- tetragonal ReTaTi2 [I4/mmm]: r2SCAN cell volume 261.8 Å³, number of formula units Z 4
- tetragonal Ga2AgNaSe4 [I-4]: PBEsol cell volume (16 atoms) 408.6 Å³
- tetragonal MgPd [P4/mmm]: PBEsol cell volume 31.00 Å³, number of atoms in the cell 2
- Ba2CaAu [Pmmn]: r2SCAN cell volume 358.7 Å³, number of formula units Z 2
- orthorhombic InSc3O4Se2 [Amm2]: MACE-MPA-0 (machine-learned potential) cell volume (Z = 2) 306.2 Å³
- trigonal WZrSSe3 [P3m1]: r2SCAN+rVV10 cell volume (Z = 1) 133.5 Å³, volume per atom 22.24 Å³
- tetragonal V2TiGe2 [P4/mbm]: r2SCAN cell volume (Z = 2) 145.4 Å³
- Pd3AuSb8 [R-3]: PBEsol cell volume (hexagonal axes, 36 atoms) 828.5 Å³, volume per atom 23.01 Å³
- Pr2Sm3NpN6 [C2/m]: r2SCAN cell volume (Z = 2) 393.4 Å³
- CoAu2Ni3Si6 [P4mm]: vdW-DF2 cell volume 179.0 Å³, number of formula units Z 1, volume per atom 14.92 Å³
- LiBiZr2O6 [Pmm2]: PBEsol cell volume 140.1 Å³, number of atoms in the cell 10
- trigonal ordered Sc0.125Al0.75Ga0.125N [P3m1]: PBEsol cell volume (16 atoms) 176.3 Å³, volume per atom 11.02 Å³
- tetragonal MnZnAs [P4/nmm]: SevenNet-l3i5 (machine-learned potential) cell volume (6 atoms) 96.84 Å³
- Ba2MgB6O12 [R-3]: r2SCAN cell volume (hexagonal axes, Z = 3) 720.7 Å³, volume per atom 11.44 Å³
- monoclinic CdPt2Rh [C2/m]: MACE-MPA-0 (machine-learned potential) cell volume 127.5 Å³, number of formula units Z 2
- In3AlAs4 [Cm]: PBE cell volume 451.7 Å³, number of atoms in the cell 16
- Pr2Mn4Si3Ge [Amm2]: MACE-MPA-0 (machine-learned potential) cell volume 345.9 Å³, number of atoms in the cell 20
- monoclinic CoZn7Cd24O32 [Cm]: r2SCAN cell volume (128 atoms) 1923 Å³
- orthorhombic NbWSi [Pmmn]: PET-MAD-S 1.6 (machine-learned potential) (remark: doubtful: it relaxed to a cell whose proportions differ from the given one's by over 8%) cell volume (Z = 2) 93.78 Å³
- rhombohedral IrCoGe2Si2 [R-3m]: RPBE cell volume (hexagonal axes, Z = 3) 284.8 Å³, volume per atom 15.82 Å³
- IrPb2 [Fm-3m]: BLYP cell volume (12 atoms) 325.6 Å³
- cubic Bi5La3O12 [I-43m]: r2SCAN cell volume (Z = 4) 1464 Å³, volume per atom 18.30 Å³
- FrLuSe2 [R-3m]: HISS cell volume (hexagonal axes) 383.8 Å³, number of formula units Z 3
- trigonal Rh2La3 [P-3m1]: r2SCAN cell volume 146.2 Å³, number of atoms in the cell 5, volume per atom 29.23 Å³
- monoclinic GaLiSeS [P2_1/c]: PBE cell volume (Z = 4) 365.3 Å³, volume per atom 22.83 Å³
- orthorhombic PtRuMoTa [Pmmm]: PBEsol cell volume (4 atoms) 60.37 Å³
- TiVMoN3 [P3m1]: LDA cell volume 54.12 Å³, number of formula units Z 1, volume per atom 9.021 Å³
- FeCoB2 [P21/m]: PBEsol cell volume (Z = 2) 61.48 Å³, volume per atom 7.685 Å³
- Ge11Sn [P3m1]: r2SCAN cell volume 286.3 Å³, number of formula units Z 1
- orthorhombic Ni2GeSi [Pmn2_1]: PBEsol cell volume 100.0 Å³, number of formula units Z 2
- rhombohedral VAl2O4 [R-3m]: r2SCAN cell volume (hexagonal axes, Z = 3) 224.9 Å³
- KTlGe2H6 [Pm]: HSE06 cell volume 178.5 Å³, number of atoms in the cell 10, volume per atom 17.85 Å³